Simulation summary

crystal	symmetry	case	method	remark	result
La$_{4}$Sb$_{2}$Te	#122	-	r2SCAN+rVV10	-	magnetic moment 0.00 μB/atom
TiMnPt$_{2}$Ga$_{2}$	#164	-	r2SCAN meta-GGA	-	unscreened Drude plasma frequency ħω_p 5.49 eV; smallest principal value of unscreened ħω_p 5.40 eV; lowest bulk plasmon energy 15.16 eV; localized surface plasmon resonance quality factor −ε$_{1}$/ε$_{2}$ at 633 nm 0.12; solar energy absorption of an opaque layer 40 %; luminous transmittance of a 10 nm thick film 30 %
EuIrAl$_{4}$Si$_{2}$	#123	(102) facet, terminated by Al over Si	r2SCAN meta-GGA	-	atom-projected moment m of the Eu atoms closest to the surface 6.77 μB
Dy3AgGeS7	P63	Sr on Ag's site, in the growth that favours it most	r2SCAN with HSE06 band edges	-	formation energy at the VBM for charge state +1 1.51 eV; formation energy at the VBM for charge state 0 4.24 eV; formation energy at the VBM for charge state -1 6.28 eV
Au2(SeO3)2(SeO4)	Cmc21	-	r2SCAN+rVV10 shifted to the HSE06 gap	-	direct absorption onset at α = 1 μm⁻¹ 3.23 eV; calculated optical absorption onset relative to E$_{g}$ 0.56 eV; direct absorption onset at α = 10 μm⁻¹ 3.97 eV; direct optical absorption coefficient α at λ = 589 nm 0.00 per μm; ideal solar cell efficiency η (thickness L = 0.5 μm, direct absorption) 3.1 %
amorphous O$_{60}$Zn$_{20}$Sn$_{20}$	-	holes trapped by the film itself, mean value for the sites sampled	HSE06 hybrid DFT	this method missed its lab check; a learned potential made the glass	unrelaxed charge transition level from E$_{VBM}$, +1 → 0 in the +1 geometry 2.29 eV; vertical trap depth below the conduction band edge for q = +1 → 0 0.21 eV
Rb2S3	Cmc21	(110) surface, ending in Rb over S and S	r2SCAN+rVV10	-	outward relaxation of surface Rb atoms relative to the slab center -0.19 Å
ThSi2-type ytterbium disilicide	-	-	r2SCAN meta-GGA	-	Yb-5d N(E$_{F}$) per eV per Yb atom 0.31; Yb-4f N(E$_{F}$) per eV per Yb atom 0.36; Si-3p N(E$_{F}$) per eV per Si atom 0.13
Ag$_{5}$Co$_{2}$F$_{12}$	#12	-	r2SCAN+U	-	shortest Co–F bond length 1.84 Å; shortest Ag–F bond length 2.14 Å
Rb$_{2}$Th$_{2}$Se$_{5}$	#64	-	r2SCAN+rVV10	-	number of electrons in occupied 4p states per Rb atom 6.0; Rb 4p-band center vs. VBM (occupied states) -10.68 eV; number of electrons in occupied 6d states per Th atom 2.3; number of electrons in occupied 5f states per Th atom 0.6; Th 5f-band center vs. VBM (occupied states) -1.46 eV; number of electrons in occupied 4p states per Se atom 4.7
Cd$_{x}$Zn$_{1-x}$Se (x = 0.114)	#186	random alloy	r2SCAN+rVV10	-	volume 23.1 Å^3/atom
CaMgRh$_{2}$O$_{5}$	#12	-	r2SCAN meta-GGA	-	D$_{calc}$ 5.59 g/cm3; decomposition energy ΔE$_{d}$ (compound minus competing phases) 97 meV atom⁻¹; E$_{coh}$ 5.07 eV/atom
diniobium carbide	#164	electrons	HSE06 with spin–orbit coupling	-	Seebeck coefficient (1e+18 cm⁻³ doping, 600 K) -47 μV/K; Seebeck coefficient (1e+19 cm⁻³ doping, 600 K) -47 μV/K; Seebeck coefficient (1e+20 cm⁻³ doping, 600 K) -47 μV/K; Seebeck coefficient (1e+21 cm⁻³ doping, 600 K) -42 μV/K
Sc6Cu7Zn16	Fm-3m	-	r2SCAN meta-GGA	-	shear modulus of elasticity 59.0 GPa; E-modulus 150 GPa; ν 0.27; D$_{calc}$ 6.73 g/cm3; hydrostatic bulk modulus 108 GPa; universal anisotropy factor A$_{U}$ 0.38
Al2VO(BO3)2	R32	-	r2SCAN+U and HSE06	-	maximum thickness-shear-mode (TSM) coupling coefficient k² 0.9 %; maximum effective transverse piezoelectric coefficient e$_{31}$,f 0.24 C/m²; highest piezoelectric harvester figure of merit 1.2 GPa
SrIrAl$_{11}$	#12	-	r2SCAN meta-GGA	-	single-crystal elastic constant C46 -9.3 GPa